formula	space group	case	method	remark	result
AgMg2AlTe4	I-42m	-	r2SCAN+rVV10	-	vibrational entropy S_vib at T = 50 K 62.4 J/(mol K); vibrational entropy S_vib at T = 100 K 137.6 J/(mol K); vibrational entropy S_vib at T = 200 K 245.6 J/(mol K); vibrational entropy S_vib at T = 298 K 318.4 J/(mol K); vibrational entropy S_vib at T = 600 K 453.6 J/(mol K); vibrational entropy S_vib at T = 1000 K 554.4 J/(mol K)
ScHfIn2	Cmmm	-	r2SCAN	-	energy above the hull (EAH) 21 meV per atom; cohesive energy Ec 4.18 eV/atom; N(EF) 0.51 per eV per atom; γ_bare 4.80 mJ/(mol K²); crystal density 8.65 g/cm3; DFT+SOC formation energy -0.390 eV/atom
PtRu2O6	P-3m1, No. 164	-	r2SCAN	-	vibrational entropy S_vib at T = 50 K 6.3 J/(mol K); vibrational entropy S_vib at T = 100 K 27.9 J/(mol K); vibrational entropy S_vib at T = 200 K 84.6 J/(mol K); vibrational entropy S_vib at T = 298 K 140.4 J/(mol K); vibrational entropy S_vib at T = 600 K 270.0 J/(mol K); vibrational entropy S_vib at T = 1000 K 378.0 J/(mol K)
BaAuSb	P-6m2, No. 187	-	r2SCAN+rVV10	-	energy above the hull (EAH) 19 meV per atom; cohesive energy Ec 3.99 eV/atom; N(EF) 0.12 per eV per atom; γ_bare 0.87 mJ/(mol K²); crystal density 8.20 g/cm3; DFT+SOC formation energy -1.045 eV/atom
ordered BaPd2Sn0.5Ge1.5	P-4m2, No. 115	-	r2SCAN	-	energy above the hull (EAH) 44 meV per atom; cohesive energy Ec 4.22 eV/atom; N(EF) 0.54 per eV per atom; γ_bare 6.35 mJ/(mol K²); crystal density 7.87 g/cm3; DFT+SOC formation energy -0.680 eV/atom
Sr3WO6	P21/c	-	r2SCAN	-	heat capacity at 50 K and constant volume 47 J/(mol K); heat capacity at 100 K and constant volume 104 J/(mol K); heat capacity at 200 K and constant volume 171 J/(mol K); heat capacity at 298 K and constant volume 203 J/(mol K); heat capacity at 600 K and constant volume 235 J/(mol K); heat capacity at 1000 K and constant volume 244 J/(mol K)
non-crystalline Hf0.62Zr0.38O2	-	-	r2SCAN+rVV10	a learned potential made the glass	vibrational entropy S_vib at room temperature 2.39 k_B per atom; zero-point energy (ZPE) 67.6 meV per atom
Nb2CrB6	P6/mmm, No. 191	in the unit cell of V2CrB6	PBEsol+DMFT	-	Sommerfeld parameter γ 13.203 mJ/(mol K²)
ScZrCu6	Pmm2	-	r2SCAN	-	energy above the hull (EAH) 41 meV per atom; cohesive energy Ec 4.30 eV/atom; N(EF) 0.47 per eV per atom; γ_bare 8.96 mJ/(mol K²); crystal density 7.65 g/cm3
Y3PdCu3	Imm2	-	r2SCAN	-	energy above the hull (EAH) 58 meV per atom; cohesive energy Ec 4.41 eV/atom; N(EF) 0.71 per eV per atom; γ_bare 11.69 mJ/(mol K²); crystal density 6.45 g/cm3
Mg2CoF6	R3, No. 146	-	r2SCAN+U	-	heat capacity at 50 K and constant volume 21.6 J/(mol K); heat capacity at 100 K and constant volume 74.7 J/(mol K); heat capacity at 200 K and constant volume 151.2 J/(mol K); heat capacity at 298 K and constant volume 184.5 J/(mol K); heat capacity at 600 K and constant volume 213.3 J/(mol K); heat capacity at 1000 K and constant volume 220.5 J/(mol K)
Cu2HgI4	P-42m, No. 111	-	PET-OMAD-S (machine-learned potential)	-	lowest optical phonon frequency at Γ (imaginary shown as negative) 33.26 cm-1; directionally averaged linear coefficient of thermal expansion (CTE) at room temperature 2.845 ppm/°C; Grüneisen constant γ at room temperature 0.147; heat capacity Cp at room temperature 171.29 J/(mol K); entropy S at T = 298.15 K 357.42 J/(mol K)
ScCoC2	P4/nmm, No. 129	-	r2SCAN	-	vibrational entropy S_vib at T = 50 K 1.6 J/(mol K); vibrational entropy S_vib at T = 100 K 10.0 J/(mol K); vibrational entropy S_vib at T = 200 K 36.8 J/(mol K); vibrational entropy S_vib at T = 298 K 62.0 J/(mol K); vibrational entropy S_vib at T = 600 K 119.6 J/(mol K); vibrational entropy S_vib at T = 1000 K 167.2 J/(mol K)
La3MgPt2AuIn2	Amm2	-	r2SCAN	-	energy above the hull (EAH) 0.0 meV per atom; cohesive energy Ec 4.66 eV/atom; N(EF) 0.72 per eV per atom; γ_bare 15.30 mJ/(mol K²); crystal density 9.55 g/cm3; DFT+SOC formation energy -0.976 eV/atom
TiSn3O8	Immm, No. 71	-	harmonic phonons in HSE06 (as a correction to r2SCAN's)	-	S_vib (298 K, HSE06) 204 J/(mol K); isochoric phonon heat capacity at 298 K (harmonic, HSE06 hybrid functional) 221 J/(mol K); upper edge divided by lower edge of the lowest-frequency gap in the HSE06 phonon spectrum (set to 1 without a gap) 1; HSE06 highest zone-center phonon frequency without the non-analytical correction 786 cm-1; frequency of the most unstable phonon mode in HSE06 (negative, or 0 if all modes are stable) 0 cm-1; lowest HSE06 optical phonon frequency at Γ (negative if imaginary) 110 cm-1
La2Pd4ZnSn3	P-4m2, No. 115	-	r2SCAN	-	energy above the hull (EAH) 21 meV per atom; cohesive energy Ec 4.38 eV/atom; N(EF) 0.57 per eV per atom; γ_bare 13.5 mJ/(mol K²); crystal density 8.48 g/cm3; DFT+SOC formation energy -0.822 eV/atom
V2Mn3Si	R-3m, No. 166	-	PBEsol+DMFT	-	Sommerfeld parameter γ 58.620 mJ/(mol K²)
Sr5Zn2Ga5	C2/m	-	r2SCAN	-	energy above the hull (EAH) 112 meV per atom; cohesive energy Ec 2.53 eV/atom; N(EF) 0.62 per eV per atom; γ_bare 17.4 mJ/(mol K²); crystal density 4.50 g/cm3
Au4Zn5	C2/m, No. 12	-	r2SCAN	-	energy above the hull (EAH) 27 meV per atom; cohesive energy Ec 2.53 eV/atom; N(EF) 0.25 per eV per atom; γ_bare 5.22 mJ/(mol K²); crystal density 13.24 g/cm3; DFT+SOC formation energy -0.205 eV/atom
MoAl5	P6322, No. 182	-	PBEsol+DMFT	-	Sommerfeld parameter γ 2.604 mJ/(mol K²)
TbAg2Si2	I4/mmm, No. 139	-	r2SCAN	-	energy above the hull (EAH) 0.0 meV per atom; N(EF) 0.19 per eV per atom; γ_bare 2.25 mJ/(mol K²); crystal density 7.79 g/cm3
AlB2-type MgB2	P6/mmm	-	r2SCAN	-	specific heat capacity at room temperature 1.09 J/g·K; electronic part of the specific heat 0.6 J/(mol K)
Mo4Ag	P-1	-	PBEsol+DMFT	-	Sommerfeld parameter γ 12.805 mJ/(mol K²)
ThIrGa	P-62m, No. 189	-	r2SCAN	-	heat capacity at 50 K and constant volume 36.0 J/(mol K); heat capacity at 100 K and constant volume 59.7 J/(mol K); heat capacity at 200 K and constant volume 70.5 J/(mol K); heat capacity at 298 K and constant volume 72.9 J/(mol K); heat capacity at 600 K and constant volume 74.4 J/(mol K); heat capacity at 1000 K and constant volume 74.7 J/(mol K)